Calculated properties

1. SrFe(TeO3)2 (C2/c): r²SCAN+U Weiss temperature -25 K
2. monoclinic Ba2CeCo2O6 (C2/m): r²SCAN+U convex hull distance ΔE_hull 64 meV per atom, mass density 5.77 g/cm³
3. monoclinic K4BeF6 (Cc): r²SCAN Be-site V_zz -0.027 ×10²¹ V/m², asymmetry parameter η of the Be EFG tensor 0.18, unsigned quadrupole coupling constant (QCC) of Be 0.034 MHz, position of the highest-frequency peak in the beryllium NQR spectrum 0.017 MHz
4. triclinic C8H10ClNO3 (P-1): r²SCAN+rVV10 unsigned quadrupole coupling constant (QCC) of Cl 7.19 MHz, position of the highest-frequency peak in the chlorine NQR spectrum 4.12 MHz
5. orthorhombic MgAu3Zn2 (Cmmm): r²SCAN imaginary part of the dielectric constant due to interband transitions at 0.5 eV 100, imaginary part of the dielectric constant due to interband transitions at 0.75 eV 35, imaginary part of the dielectric constant due to interband transitions at 1 eV 23, imaginary part of the dielectric constant due to interband transitions at 1.25 eV 23, imaginary part of the dielectric constant due to interband transitions at 1.5 eV 18, imaginary part of the dielectric constant due to interband transitions at 2 eV 21
6. monoclinic NbVWMo3 (P21/m): r²SCAN Nb 4d electron count per atom (filled states) 4.3, normalized first moment of the occupied Nb 4d projected density of states about E_F -2.14 eV, V 3d electron count per atom (filled states) 3.8, normalized first moment of the occupied V 3d projected density of states about E_F -1.60 eV, W 5d electron count per atom (filled states) 4.9, normalized first moment of the occupied W 5d projected density of states about E_F -2.73 eV
7. Y2MnPt3Si4 (P-4m2), neutral Si-on-Pt antisite (4-fold site), 30-atom cell: r²SCAN N(E) within ~0.4 eV of E_F 0.328 states/eV per atom, spin polarization near E_F -5.14 %, total magnetization of the cell 10.59 μB, maximum local spin moment 3.502 μB
8. monoclinic YAl3N4 (Cm): r²SCAN B_0 168 GPa
9. tetragonal WMo2O6 (P42/mnm): r²SCAN+U B_0 219 GPa
10. Ba3SrIn2 (Pmc21): r²SCAN mass density 4.66 g/cm³
11. monoclinic SrRhPdBi2 (P21/m): r²SCAN+rVV10 average partial charge on strontium by Bader partitioning 1.43 e, average partial charge on rhodium by Bader partitioning -0.68 e, average partial charge on palladium by Bader partitioning -0.74 e, average partial charge on bismuth by Bader partitioning -0.01 e
12. rhombohedral RbZn2(BO3)Cl2 (R32), F_O center: HSE (+1/-1) charge transition level above the VBM 4.11 eV, (+1/-1) charge transition level below the CBM 1.50 eV
13. tetragonal ZrTi2CuN (P4/mmm): r²SCAN N-site V_zz 0.59 ×10²¹ V/m², asymmetry parameter η of the N EFG tensor 0.00, unsigned quadrupole coupling constant (QCC) of N 0.291 MHz, position of the highest-frequency peak in the nitrogen NQR spectrum 0.218 MHz
14. PtIn6Ge2O9 (Fm-3m): r²SCAN F_vib(50 K) 55 meV per atom, F_vib(100 K) 53 meV per atom, F_vib(200 K) 40 meV per atom, F_vib(298 K) 18 meV per atom, F_vib(600 K) -85 meV per atom, F_vib(1000 K) -280 meV per atom
15. rhombohedral cadmium metastannate: HSE theoretical smallest valence-to-conduction band separation at the same k-point 2.91 eV, theoretical fundamental gap including spin–orbit effects 2.84 eV, mass density 7.14 g/cm³, energy relative to competing phases 5 meV per atom; vs expt.: band gap 3.07 eV (ilmenite); CdSnO3 (perovskite type, Pnma): density 7.615 g/cm³ (X-ray cell volume)
16. BaGa2SiSe6 (P1): r²SCAN and r²SCAN+rVV10 (remark: signs depend on the cell's orientation) electro-optic tensor element r21 1.82 pm/V, electro-optic tensor element r62 1.79 pm/V, electro-optic tensor element r32 1.56 pm/V, electro-optic tensor element r23 -1.00 pm/V, electro-optic tensor element r42 -0.96 pm/V, electro-optic tensor element r51 0.77 pm/V
17. Ca2Al2S5 (P-3m1): r²SCAN+rVV10 mass density 2.43 g/cm³, energy relative to competing phases 105 meV per atom, cohesive energy (E_coh) 4.76 eV per atom
18. tetragonal Li4UO5 (I4/m), Ce_Li center, at the allowed chemical potentials that minimize its formation energy: r²SCAN with HSE06 band edges (remark: further charges may be stable) E_f(q = +3, E_F = E_VBM) -4.59 eV, E_f(q = +2, E_F = E_VBM) -2.59 eV
19. Ca(SH)Cl (C2/m): HSE theoretical VBM–CBM gap 5.02 eV
20. monoclinic PbCd3SeS3 (Cm): GGA-PBEsol mean high-frequency relative permittivity 6.948, directionally averaged long-wavelength refractive index 2.636
21. BaLa2SnO6 (R3), +1.5% uniaxial strain along [0001]: r²SCAN+SOC elastic strain energy 0.802 meV per atom, uniaxial stress (tension positive) 1.024 GPa
22. trigonal CeGdSi2Br2 (P3m1): r²SCAN+rVV10 formation energy from the elements -1.38 eV per atom
23. hexagonal CmCl3 (P63/m): r²SCAN splitting between the top valence band and the next same-spin band 0.00 eV
24. tetragonal YRhIn4Ga (P4/mmm): r²SCAN density of states at the Fermi level 0.32 per eV per atom
25. orthorhombic CeRu2OsB2 (Cmmm): r²SCAN B_0 251 GPa
26. NaSr3FeO6 (R-3c): r²SCAN+U magnetization M 0.00 Bohr magnetons per atom
27. tetragonal K2BaPuF8 (I-4m2): r²SCAN+U Ba-site V_zz -4.66 ×10²¹ V/m², asymmetry parameter η of the Ba EFG tensor 0.48, unsigned quadrupole coupling constant (QCC) of Ba 26.6 MHz, position of the highest-frequency peak in the barium NQR spectrum 13.8 MHz, F-site V_zz 5.22 ×10²¹ V/m², asymmetry parameter η of the F EFG tensor 0.04
28. D022 vanadium trialuminide: PBE0 magnetization M 0.00 Bohr magnetons per atom
29. monoclinic Ta2VSe2S4 (Cm): HSE theoretical smallest valence-to-conduction band separation at the same k-point 1.02 eV, theoretical fundamental gap including spin–orbit effects 0.96 eV
30. monoclinic Ba2GeSe2S2 (P21/m): r²SCAN+rVV10 m_e* 0.65 m_e
31. orthorhombic TlGeS2 (Pnma): r²SCAN+rVV10 44 component of the elastic stiffness tensor in Voigt notation 6.7 GPa, 55 component of the elastic stiffness tensor in Voigt notation 9.5 GPa, 66 component of the elastic stiffness tensor in Voigt notation 9.6 GPa
32. monoclinic ordered HgS0.6Se0.4 (Cm), +2.4% axial strain in the [010] direction: Stillinger-Weber (force field) elastic strain energy 2.833 meV per atom, uniaxial stress (tension positive) 1.441 GPa